Computed values

TiO2 (P-3m1) / rVV10 / volume of the conventional unit cell (Z = 1) 35.52 Å³
MgZnLa2In2 (C2/m) / DFT-r2SCAN / unit-cell volume 332.1 Å³ / number of formula units Z 2
ZrSiGe (Pm, no. 6) / HISS / volume of the unit cell (6 atoms) 102.9 Å³ / volume per atom 17.15 Å³
Nb2WRuC4 (P3m1) / DFT-r2SCAN / unit cell volume 86.50 Å³ / number of formula units Z 1 / volume per atom 10.81 Å³
CaLu3Ni2Ge6 (P6/mmm) / DFT-r2SCAN / unit cell volume 229.4 Å³ / number of formula units Z 1 / volume per atom 19.12 Å³
MgP$_{2}$ (I4$_{1}$22, no. 98) / SG4 / cell volume V (12 atoms) 250.6 Å³
Ti$_{6}$AlSn (P$\bar{3}$m1, no. 164) / DFT-PBEsol / volume of the unit cell (16 atoms) 268.6 Å³ / volume per atom 16.79 Å³
PbZnS$_{2}$ (P3m1, no. 156) / rVV10 / volume of the unit cell (Z = 1) 107.0 Å³
NbW (P4/nmm) / MS1 / unit cell volume (Z = 2) 66.35 Å³
MgRu5 (Cmcm) / DFT-r2SCAN / unit cell volume (144 atoms) 2091 Å³ / volume per atom 14.52 Å³
GeZrO$_{4}$ (P$\bar{4}$m2, no. 115) / DFT-PBEsol / conventional cell volume 63.89 Å³ / number of formula units Z 1
Sc$_{5}$RhZn$_{4}$ (P4/mmm, no. 123) / PET-OMAD-S (machine-learned potential) / cell volume V 175.7 Å³ / number of atoms in the cell 10